Simulation summary

Crystal & Space group & System & Theory & Thermoelectric power from AMSET for 10¹⁹ holes/cm³ at 600 K [μV/K] & p-type PF_max (AMSET, 600 K) [μW/(cm K²)] & p-type PF_max (AMSET, best axis, 600 K) [μW/(cm K²)] & p-type power factor anisotropy at 600 K (AMSET, best-axis peak over worst-axis value at the same doping) & Maximum p-type thermoelectric figure of merit at 600 K (assumed κ_L) \\
\hline
BaAgP & P63/mmc & temperature: 600, bands: hse06, carriers: holes, doping: 19 & AMSET without the carriers' screening of phonons (r²SCAN's bands fitted to HSE06's, with spin-orbit coupling) & 278 & 11.6 & 16.3 & 7.6 & 0.49 \\